{"formula": "NbAu5", "sg": "Cmmm", "xc": "HSE03", "cell volume (Z = 2) [Å³]": 211.2, "volume per atom [Å³]": 17.60}
{"formula": "RbSi11P3", "sg": "P2/m", "xc": "r2SCAN+rVV10", "cell volume [Å³]": 662.4, "number of atoms in the cell": 30}
{"formula": "Al5P3As2", "sg": "R3m", "xc": "GGA-PBEsol", "cell volume (hexagonal axes, 30 atoms) [Å³]": 642.5}
{"formula": "CaLaFe4Ge4", "sg": "P4/mmm", "xc": "HSEsol", "remark": "doubtful", "cell volume (10 atoms) [Å³]": 177.9}
{"formula": "rhombohedral perovskite KNbO3", "xc": "r²SCAN", "cell volume (hexagonal axes, 15 atoms) [Å³]": 195.2, "volume per atom [Å³]": 13.01}
{"formula": "gamma-InSe", "xc": "HSE06+D3(BJ)", "cell volume (hexagonal axes, Z = 6) [Å³]": 337.3}
{"formula": "InGa3Al2N6", "sg": "Cm", "xc": "PET-OMAD-S (machine-learned potential)", "cell volume (24 atoms) [Å³]": 281.4}
{"formula": "NaLaZr2O6", "sg": "Amm2", "xc": "LDA", "cell volume (Z = 2) [Å³]": 270.7}
{"formula": "NdAuSb2", "sg": "P4/nmm", "xc": "r²SCAN", "cell volume (Z = 2) [Å³]": 205.1, "volume per atom [Å³]": 25.63}
{"formula": "AlB3N3As", "sg": "R3m", "xc": "r2SCAN+rVV10", "cell volume (hexagonal axes) [Å³]": 212.8, "number of formula units Z": 3}
{"formula": "LaZrNO2", "sg": "I212121", "xc": "GGA-PBEsol", "cell volume [Å³]": 277.9, "number of formula units Z": 4}
{"formula": "KAu4Sn2", "sg": "I4/mcm", "xc": "GGA-PBE", "cell volume [Å³]": 689.9, "number of atoms in the cell": 28, "volume per atom [Å³]": 24.64}
{"formula": "cubic Hf3N4", "sg": "I-43d", "xc": "vdW-DF-cx", "cell volume [Å³]": 295.7, "number of formula units Z": 4}
{"formula": "Li2Ge2(AsO6)(AsO4)", "sg": "R3", "xc": "r²SCAN", "cell volume (hexagonal axes) [Å³]": 565.9, "number of formula units Z": 3}
{"formula": "eta-Ti4Cu2O", "xc": "r²SCAN", "cell volume (112 atoms) [Å³]": 1477, "volume per atom [Å³]": 13.19}
{"formula": "Fe2Ni2PdAs4", "sg": "Cm", "xc": "r2SCAN+rVV10", "cell volume [Å³]": 2156, "number of formula units Z": 16}
{"formula": "Ge3Sb4O12", "sg": "I-43d", "xc": "r²SCAN", "cell volume (Z = 4) [Å³]": 1175}
{"formula": "IrRe3", "sg": "Pm-3m", "xc": "r²SCAN", "cell volume [Å³]": 58.15, "number of formula units Z": 1}
{"formula": "WGeSi", "sg": "Fdd2", "xc": "GGA-PBEsol", "cell volume (Z = 8) [Å³]": 339.2, "volume per atom [Å³]": 14.13}
{"formula": "theta-Al2O3", "xc": "r²SCAN", "cell volume [Å³]": 187.4, "number of formula units Z": 4}
{"formula": "YAu3", "sg": "Pmmn", "xc": "r2SCANh", "cell volume [Å³]": 158.9, "number of formula units Z": 2}
{"formula": "TiSnSe4", "sg": "C2/m", "xc": "r2SCAN+rVV10", "cell volume [Å³]": 292.3, "number of formula units Z": 2}
{"formula": "AgGaS2", "sg": "Fdd2", "xc": "GGA-PBEsol", "remark": "doubtful: it relaxed to a cell whose proportions differ from the given one's by over 8%", "cell volume (Z = 8) [Å³]": 669.6}
{"formula": "Y4PAsBi2", "sg": "P2/m", "xc": "r2SCAN+SOC", "cell volume [Å³]": 218.3, "number of formula units Z": 1}